Simulation summary

| crystal | space group | system | method | remark | result |
|---|---|---|---|---|---|
| β-BaZrF₆ | - | - | r2SCAN meta-GGA | - | a-axis hole effective mass 1.4 m₀; hole effective mass along c 9.1 m₀; effective mass of holes in the b direction 19 m₀ |
| IrAgGe₂(100) surface | Pmn2₁, no. 31 | 7.4 Å thick film | DFT (PBEsol) | - | work function φ 4.33 eV |
| rock-salt BaS | Fm3̄m, no. 225 | substitutional N on the S site (N(S)) | r²SCAN+rVV10 with HSE06 band edges | further charges may be stable | E(2+/0) - E_VBM 0.99 eV; E_CBM - E(2+/0) 2.13 eV; E(0/-) - E_VBM 2.09 eV; E_CBM - E(0/-) 1.03 eV |
| InSb₂Se | C2/m, no. 12 | electron transport | r²SCAN + spin-orbit coupling | The undoped crystal's own electrons and holes change the coefficient by 10 μV/K or more up to 10¹⁹ per cm³ at 300 K, up to 10²⁰ at 600 K and up to 10²⁰ at 900 K, and the second set's often at heavier doping and lower temperature too. Those values, of which some even have their sign reversed, hang on the overlap, and on giving electrons and holes the same relaxation time. r2SCAN can close a real gap. HSE06 gives these bands a gap of 0.17 eV | Seebeck coefficient at 600 K and a carrier concentration of 1e+18 cm⁻³ 14 μV/K; Seebeck coefficient at 600 K and a carrier concentration of 1e+19 cm⁻³ -11 μV/K; Seebeck coefficient at 600 K and a carrier concentration of 1e+20 cm⁻³ -134 μV/K; Seebeck coefficient at 600 K and a carrier concentration of 1e+21 cm⁻³ -71 μV/K |
| Tl₂FeSnCl₆ | P1̄, no. 2 | - | HSE06 hybrid DFT | - | computed minimum direct band gap 3.50 eV; computed band-gap energy (incl. SOC) 3.38 eV |
| RbLiPdF₆ | P312, no. 149 | - | WC | - | formation enthalpy -2.20 eV atom⁻¹ |
| ordered GeSe₀.₅S₀.₅ | Pmc2₁, no. 26 | - | HSE06 hybrid DFT | - | formation enthalpy -0.22 eV atom⁻¹ |
| InB₅O₈(OH)₂ | C2, no. 5 | - | r2SCAN meta-GGA | - | elastic shear modulus 114 GPa; elastic modulus 287 GPa; Poisson's ratio 0.26; calculated density 3.83 g/cc; hydrostatic bulk modulus 195 GPa; AU 0.13 |
| Al0.1875Ga0.8125N/In0.0625Al0.9375N on In0.125Al0.875N(10−10) | - | - | HSE06 + spin-orbit coupling | - | CBM of In₀.₀₆₂₅Al₀.₉₃₇₅N relative to Al₀.₁₈₇₅Ga₀.₈₁₂₅N 0.612 eV; computed band gap of Al₀.₁₈₇₅Ga₀.₈₁₂₅N 3.72 eV; computed band gap of In₀.₀₆₂₅Al₀.₉₃₇₅N 4.80 eV |
| La3CuSiS7 | P63 | V on Cu's site, in the growth that favours it most | r²SCAN with HSE06 band edges | further charges may be stable | E_form (EF at midgap) 0.49 eV |
| a-SiO₂/YbO_x/a-HfO₂ | - | - | r2SCAN meta-GGA | a learned potential made the glass | Vth change -0.272 V; thickness increase 2.48 Å; ΔE per cation vs. crystalline oxide 0.145 eV |
| CeFe2F8 | Cm | - | r²SCAN+U | - | density-of-states mass of conduction electrons 32 m₀; effective density of states in the conduction band at 300 K 4.5e+21 per cm³; energy of the next same-spin conduction band above the lowest conduction band 0.00 eV; separation between Ec↑ and Ec↓ 2.43 eV; hole DOS effective mass 30 m₀; effective valence band density of states (300 K) 4.1e+21 per cm³ |